DFT results

Within r2SCAN+rVV10, an ordered AgGaTe₁.₅S₀.₅(001) slab [C2] (top layer a half layer of Te, then Ag, from the bulk band edges) is found to have a CBM depth below vacuum of 4.77 eV.

Within r2SCAN+rVV10, a freestanding sheet of IrMnCl₆ [C2] (2 layers) is found to have a CBM depth below vacuum of 6.53 eV.

a sarabauite CaSb₁₀O₁₀S₆(101̄) slab (top layer Sb, then S, from the bulk band edges) was studied in DFT-r2SCAN, where its CBM depth below vacuum equals 3.10 eV.

Within DFT-r2SCAN, a Ga₄MgO₇(311̄) slab [C2/c] (top layer 2 O, then Ga₂O, from the bulk band edges) is found to have a CBM depth below vacuum of 4.47 eV.

a LiBS₂O₈(010) slab [Pc] (top layer a half layer of O, then O, O, O, S, B, Li, O, S, 2 O, O, O, 2 O, S, O, Li, B, S, O, O, O, 2 O and O, from the bulk band edges) was studied in DFT-r2SCAN, where its CBM depth below vacuum equals 2.15 eV.

a Sc₂Sr₂BaO₆(101) slab [I4/mmm] (8.0 Å film) was studied in DFT-HSE06, where its CBM depth below vacuum equals 1.22 eV.

an ordered Hf₀.₅Zr₀.₅O₂(211) slab [P4/nbm] (top layer O (out of HfZrO₂), then a half layer of O, a half layer of O, HfZrO (out of HfZrO₂) and HfZrO₂, from the bulk band edges) was studied in DFT-HSE06, where its CBM depth below vacuum equals 3.58 eV.

The (11-20) surface of 15R-SiC [R3m] (ending in SiC over SiC, from the bulk band edges) was studied in DFT-r2SCAN, where its CBM depth below vacuum equals 3.78 eV. Experiment gives SiC (4H, P63mc) a surface electron affinity of 3.7 eV (approximate).